* Fe1 Ge2 La1 O7 in P2_1/c: r2SCAN+U K_0 135 GPa